G0W0 with spin-orbit coupling run on Mg9PtSi10P20 (space group I-4) finished: calculated energy gap = 1.3 eV
DFT (r2SCAN) run on BaSrTa2O7 (space group Immm) finished: calculated energy gap = 2.7 eV
hybrid DFT (HSE06) run on Rb2PdBr5 (space group P4/mmm) finished: calculated energy gap = 0.3 eV
hybrid DFT (HSE06) run on CaIr2SiGe (space group P4/nmm) finished: calculated energy gap = 0.0 eV
hybrid DFT (HSE06) run on CdNpO2(TeO3)2 (space group C2/m) finished: calculated energy gap = 3.3 eV
DFT (r2SCAN) run on VWCu2 (space group P21/m), spin polarization neglected finished: calculated energy gap = 0.0 eV
DFT (r2SCAN) run on ZrPtS3Se (space group Pm) finished: calculated energy gap = 0.9 eV
hybrid DFT (HSE06) run on SrCuNiF6 (space group C2) finished: calculated energy gap = 4.6 eV
hybrid DFT (HSE06) run on Be2ZnH6 (space group Ibam) finished: calculated energy gap = 6.0 eV
hybrid DFT (HSE06) run on Ba3W2N6 (space group I4/mmm) finished: calculated energy gap = 0.0 eV
hybrid DFT (HSE06) run on NiPdO2 (space group Pmmm) finished: calculated energy gap = 0.9 eV
hybrid DFT (HSE06) run on Ba2MgBr6 (space group P21/c) finished: calculated energy gap = 5.7 eV
DFT (r2SCAN) run on Cu3Al20Sb21 (space group P1) finished: calculated energy gap = 0.9 eV
hybrid DFT (HSE06) run on BaPdO2 (space group Cmcm) finished: calculated energy gap = 3.4 eV
r2SCAN+rVV10 run on CdPbGeO4 (space group Pmc21) finished: calculated energy gap = 0.0 eV
r2SCAN+rVV10 run on Rb8Hg4AlVSi2Te16 (space group P-42m) finished: calculated energy gap = 0.6 eV
hybrid DFT (HSE06) run on Mg4(BN2)(CN2)2F (space group P21/m) finished: calculated energy gap = 3.9 eV
hybrid DFT (HSE06) run on WO2 (space group Pmn21) finished: calculated energy gap = 1.5 eV
PBEsol+DMFT run on Sc3PdGa2 (space group P4/mmm) finished: calculated energy gap = 0.0 eV
optB88-vdW run on Pb2Cd6Se7S (space group Cm) (remark: doubtful: the gap is so narrow that the bands may be crossed or inverted) finished: calculated energy gap = 0.1 eV
DFT (LDA) run on AgCuTl2S4 (space group I-42m) finished: calculated energy gap = 0.0 eV
optB86b-vdW run on V2Mo (space group Fmmm) finished: calculated energy gap = 0.0 eV
HSE06+D3 run on GaBrI2 (space group P-1), at 4 GPa finished: calculated energy gap = 2.4 eV
hybrid DFT (HSE06) run on Li3SrOsN3 (space group R-3) finished: calculated energy gap = 0.9 eV
DFT (PBEsol) run on YNiSb (space group F-43m), -1.6% (001) biaxial strain finished: calculated energy gap = 0.3 eV
GW (G0W0@r2SCAN) run on Mg2GaAl3O8 (space group R3m) finished: calculated energy gap = 6.6 eV
hybrid DFT (HSE06) run on Rb3NiPu2O9 (space group P-3m1) finished: calculated energy gap = 0.5 eV
hybrid DFT (HSE06) run on BaSnF6 (space group Fm-3m), -1.6% (111) biaxial strain finished: calculated energy gap = 8.2 eV
BEEF-vdW run on CaPtO3 (space group Cmcm) finished: calculated energy gap = 1.3 eV
hybrid DFT (HSE06) run on C2H7AgN6O (space group P21/c) finished: calculated energy gap = 4.5 eV
DFT (PBEsol) run on Li2SnGeS4 (space group Cm) finished: calculated energy gap = 1.7 eV
r2SCAN+rVV10 run on HoAsO4 (space group I41/a) (remark: 4f levels left out) finished: calculated energy gap = 4.8 eV